When FeV2S4 (space group C2/m) is calculated with r2SCAN meta-GGA, the unit cell volume (Z = 2) is 233.0 Å³.
When HfSi2O6 (space group C222) is calculated with MACE-MPA-0+D3(BJ) (machine-learned potential), the unit cell volume is 303.9 Å³, the number of formula units Z is 2 and the volume per atom is 16.88 Å³.
When Y2Pa3C7 (space group I4/mmm) is calculated with r2SCAN meta-GGA, the cell volume V is 371.3 Å³ and the number of formula units Z is 2.
We ran r2SCAN meta-GGA on CuInSnSe4 (space group Imma) and found that its conventional cell volume is 678.2 Å³ and its number of atoms in the cell is 28.
When InTlNSb (space group P3m1) is calculated with PET-OMat-S (machine-learned potential), the unit cell volume is 97.35 Å³, the number of atoms in the cell is 4 and the volume per atom is 24.34 Å³.
When AgCuAl (space group I4mm) is calculated with EAM (force field), the conventional cell volume is 94.07 Å³, the number of atoms in the cell is 6 and the volume per atom is 15.68 Å³.
When YbPd2Pt (space group P4/mmm) is calculated with DFT-LDA, the conventional cell volume is 61.62 Å³ and the number of formula units Z is 1.
We ran r2SCAN meta-GGA on PbZrO4 (space group P2/c) and found that its cell volume (Z = 2) is 157.7 Å³.
We ran r2SCAN-L on MgLi2SiS4 (space group I-42m) and found that its unit cell volume (16 atoms) is 312.8 Å³.
We ran DFT (PBEsol) on SrMnSO6 (space group P312) and found that its unit-cell volume (9 atoms) is 104.2 Å³.
When Pt3AgCu8 (space group C2/m) is calculated with PET-OMat-S (machine-learned potential), the unit cell volume (24 atoms) is 319.7 Å³ and the volume per atom is 13.32 Å³.
We ran r2SCAN+rVV10 on ScNiP (space group F-43m) and found that its unit cell volume is 178.9 Å³ and its number of atoms in the cell is 12.
We ran DFT (PBEsol) on MgGe3O4 (space group P2_1/m) and found that its unit cell volume (Z = 2) is 208.7 Å³.
We ran r2SCAN meta-GGA on CuAuSn2 (space group P-3m1) and found that its cell volume (4 atoms) is 82.64 Å³.
We ran DFT-LDA on Pb2Zn3S3Se2 (space group R3m) and found that its volume of the unit cell (hexagonal axes, 30 atoms) is 730.8 Å³.
We ran EAM (force field) on hcp elemental magnesium (space group P6_3/mmc) and found that its volume of the unit cell (2 atoms) is 46.19 Å³.